Computed values

hexagonal Mg(OH)Br in P6$_3$mc
functional: r²SCAN+rVV10
shear modulus: 27 GPa
Young's modulus: 68 GPa

Cr4Ni15Ga in P4/mmm
functional: r2SCAN
largest atomic moment: 2.58 μB
magnetisation: 0.42 T
size of the spin polarisation at Fermi level: 89 %
lead of parallel spins over the best other order: 9 meV per magnetic atom